{"formula": "MnNb3Se6", "sg": "P6_322, No. 182", "case": "(10-11) face, Se-terminated, with Nb and Se beneath", "xc": "r2SCAN", "workfunction [eV]": 4.58}
{"formula": "C15 Fe2Zr", "sg": "Fd-3m, No. 227", "case": "(100) face", "xc": "r2SCAN", "workfunction [eV]": 3.69}
{"formula": "B6Fe3Tb4", "sg": "C2/m, No. 12", "case": "(110) face, terminated by half a plane of B, with Tb, Tb, 2 B and Fe beneath", "xc": "r2SCAN", "workfunction [eV]": 2.52}
{"formula": "V3W", "sg": "R-3m, No. 166", "case": "(40-41) face", "xc": "PBEsol", "workfunction [eV]": 3.95}
{"formula": "CuGeIr3NaSb2SnTa3", "sg": "R3m, No. 160", "case": "(11-20) face", "xc": "r2SCAN", "workfunction [eV]": 4.23}
{"formula": "La3Rh7Pd2", "sg": "R-3m", "case": "(10-11) surface", "xc": "r2SCAN", "workfunction [eV]": 2.84}
{"formula": "ScCo6Ge4", "sg": "P-6m2", "case": "(10-11) surface, ending in Co over 3 Ge", "xc": "r2SCAN", "workfunction [eV]": 4.51}
{"formula": "Se3Sn3Te", "sg": "P2_1/m, No. 11", "case": "(001) face, 11.6 Å thick", "xc": "HSE06", "workfunction [eV]": 4.57}